formula	symmetry	case	functional	remark	result	experiment
orthorhombic CrMn₅Co₆	Immm, No. 71	-	r²SCAN	-	E_hull 78 meV atom⁻¹; cohesive energy E_c 4.08 eV/atom; density of states at the Fermi energy 0.49 per eV per atom; band value of the electronic specific heat coefficient 13.9 mJ/(mol K²); theoretical density 8.00 g/cm3	-
Sc2Ni2Zn3	C2/m	-	r²SCAN	-	E_hull 74 meV atom⁻¹; cohesive energy E_c 3.48 eV/atom; density of states at the Fermi energy 0.52 per eV per atom; band value of the electronic specific heat coefficient 8.68 mJ/(mol K²); theoretical density 6.27 g/cm3	-
monoclinic Pd₂RhTe₆	C2/m, No. 12	-	r²SCAN+rVV10	-	E_hull 68 meV atom⁻¹; cohesive energy E_c 3.63 eV/atom; density of states at the Fermi energy 0.32 per eV per atom; band value of the electronic specific heat coefficient 6.75 mJ/(mol K²); theoretical density 7.45 g/cm3; E_form (SOC) -0.326 eV/atom	-
tetragonal Zr₃Fe₂Pd	P4/mmm, No. 123	-	r²SCAN	-	E_hull 86 meV atom⁻¹; cohesive energy E_c 5.34 eV/atom; density of states at the Fermi energy 0.59 per eV per atom; band value of the electronic specific heat coefficient 8.40 mJ/(mol K²); theoretical density 7.88 g/cm3	-
cubic MgScPtAg	F-43m, No. 216	-	r²SCAN	-	lowest Γ-point phonon frequency excluding acoustic modes (imaginary reported as negative) 82.22 1/cm; α_V/3 (300 K) 14.28 ppm/K; average Grüneisen parameter at 300 K 2.101; heat capacity C_p at 300 K 98.52 J/(mol K); third-law entropy at 298.15 K 151.92 J/(mol K)	-
orthorhombic Sr₂AgP	Cmcm, No. 63	-	r²SCAN+rVV10	-	E_hull 150 meV atom⁻¹; cohesive energy E_c 3.39 eV/atom; density of states at the Fermi energy 0.15 per eV per atom; band value of the electronic specific heat coefficient 1.44 mJ/(mol K²); theoretical density 4.09 g/cm3	-
monoclinic Co₂Pt₂Ni₃	C2/m, No. 12	-	PBEsol+DMFT	-	Sommerfeld parameter γ 138.18 mJ/(mol K²)	-
tetragonal dicobalt boride (Co2B)	I4/mcm, No. 140	-	r²SCAN, quasi-harmonic to first order, at constant pressure, with the electrons' part, if any	-	heat capacity at constant pressure at 300 K (r2SCAN) 63.6 J/(mol K)	heat capacity 58.98 J/(mol K) (298 K)
amorphous La67Mg23Hf10 oxide	-	-	r²SCAN+rVV10	a learned potential made the glass	S_vib at T = 300 K 2.92 k_B per atom; zero-point energy (ZPE) 54.0 meV atom⁻¹	-
cubic ScCoIrSn	F-43m, No. 216	-	r²SCAN	-	E_hull 42 meV atom⁻¹; cohesive energy E_c 5.39 eV/atom; density of states at the Fermi energy 0.27 per eV per atom; band value of the electronic specific heat coefficient 2.52 mJ/(mol K²); theoretical density 10.73 g/cm3; E_form (SOC) -0.591 eV/atom	-
monoclinic Ba₂La₃NpN₆	C2/m, No. 12	-	r²SCAN	-	E_hull 59 meV atom⁻¹; cohesive energy E_c 5.36 eV/atom; density of states at the Fermi energy 0.39 per eV per atom; band value of the electronic specific heat coefficient 10.9 mJ/(mol K²); theoretical density 7.36 g/cm3; E_form (SOC) -1.296 eV/atom	-
hexagonal La₃Se₅	P6₃/mcm, No. 193	-	r²SCAN+rVV10	-	E_hull 44 meV atom⁻¹; cohesive energy E_c 5.47 eV/atom; density of states at the Fermi energy 0.06 per eV per atom; band value of the electronic specific heat coefficient 1.12 mJ/(mol K²); theoretical density 6.32 g/cm3	-
tetragonal Sm₂MgGe₂	P4/mbm, No. 127	-	r²SCAN	-	density of states at the Fermi energy 0.30 per eV per atom; band value of the electronic specific heat coefficient 3.50 mJ/(mol K²); theoretical density 6.63 g/cm3	-
VSn2Se6	C2/m	sheet, 1 layer	PBEsol+DMFT	-	Sommerfeld parameter γ 44.838 mJ/(mol K²)	-
kesterite-type Cu₂ZnGeTe₄	-	-	r²SCAN+rVV10	-	E_hull 11 meV atom⁻¹; cohesive energy E_c 3.21 eV/atom; density of states at the Fermi energy 0.013 per eV per atom; band value of the electronic specific heat coefficient 0.24 mJ/(mol K²); theoretical density 6.02 g/cm3; E_form (SOC) -0.200 eV/atom	Cu2ZnGeTe4 (stannite, I-42m): density 6.067 g/cm³ (300 K, X-ray)
Ti5Sn2C3	R-3m	-	r²SCAN	-	E_hull 0.0 meV atom⁻¹; cohesive energy E_c 6.13 eV/atom; density of states at the Fermi energy 0.33 per eV per atom; band value of the electronic specific heat coefficient 7.9 mJ/(mol K²); theoretical density 6.12 g/cm3; E_form (SOC) -0.855 eV/atom	-
cubic V₃Al₂C	P4₁32, No. 213	-	PBEsol+DMFT at 600 K with a fixed double counting	-	DMFT magnetic-ion character of the band-edge states (lesser of the two edge values, 0 if there is no gap or a broad band defines it) 0.00 %; electronic heat capacity coefficient by DMFT 8.76 mJ/(mol K²)	-
monoclinic SrZnV₂O₇	P2₁/c, No. 14	-	r²SCAN	-	C_V,m at 50 K 40 J/(mol K); C_V,m at 100 K 100 J/(mol K); C_V,m at 200 K 169 J/(mol K); C_V,m at 298 K 205 J/(mol K); C_V,m at 600 K 250 J/(mol K); C_V,m at 1000 K 265 J/(mol K)	-
cubic ZnNi₂Ga	Fm-3m, No. 225	-	PBEsol+DMFT	-	Sommerfeld parameter γ 5.616 mJ/(mol K²)	-
monoclinic NiRh₄Zn	C2/m, No. 12	-	r²SCAN	-	E_hull 72 meV atom⁻¹; cohesive energy E_c 4.72 eV/atom; density of states at the Fermi energy 1.29 per eV per atom; band value of the electronic specific heat coefficient 18.24 mJ/(mol K²); theoretical density 11.22 g/cm3	-
melt-quenched amorphous Sn-Ga-In-O (cation ratio Sn:Ga:In = 79:13:8)	-	-	r²SCAN+rVV10	a learned potential made the glass	S_vib at T = 300 K 2.36 k_B per atom; zero-point energy (ZPE) 68.8 meV atom⁻¹	-
orthorhombic V₄RuRh₃	Pmc2₁, No. 26	-	r²SCAN	-	E_hull 1 meV atom⁻¹; cohesive energy E_c 5.58 eV/atom; density of states at the Fermi energy 0.57 per eV per atom; band value of the electronic specific heat coefficient 10.80 mJ/(mol K²); theoretical density 9.43 g/cm3	-
cubic CaYRhPt	F-43m, No. 216	-	r²SCAN	-	E_hull 82 meV atom⁻¹; cohesive energy E_c 5.19 eV/atom; density of states at the Fermi energy 0.38 per eV per atom; band value of the electronic specific heat coefficient 3.60 mJ/(mol K²); theoretical density 8.78 g/cm3; E_form (SOC) -0.840 eV/atom	-
monoclinic La₆Sn₂BiTe₃	C2/m, No. 12	-	r²SCAN+rVV10	-	E_hull 7 meV atom⁻¹; cohesive energy E_c 5.03 eV/atom; density of states at the Fermi energy 0.25 per eV per atom; band value of the electronic specific heat coefficient 7.0 mJ/(mol K²); theoretical density 6.56 g/cm3; E_form (SOC) -1.492 eV/atom	-